Sr$_5$PtC$_2$S$_2$ in Cmcm by r2SCAN (remark: the magnetic order is undecided) -> magnetic moment 0.18 μB per atom
CrSCl in Pmmn, +1% biaxial strain in the (001) plane, other dimensions held by LDA -> magnetic moment 1.00 μB per atom
Zr-V-Al compound ZrVAl in Imma by r2SCAN -> magnetic moment 0.12 μB per atom
copper nickel oxide (Cu$_2$NiO$_4$) in C2/c by r²SCAN+U -> magnetic moment 0.00 μB per atom
cobalt chromium oxide (CoCrO$_4$) in Cmcm, (110) surface, 13.4-Å-thick slab by r²SCAN+rVV10 -> magnetic moment 0.61 μB per atom
Hf-Zn compound HfZn in Pm-3m by r2SCAN -> magnetic moment 0.00 μB per atom
iron hafnium germanide (Fe$_2$HfGe) in Fm-3m by r2SCAN -> magnetic moment 0.00 μB per atom
CaPuBr6 in R-3 by r²SCAN+rVV10 -> magnetic moment 0.50 μB per atom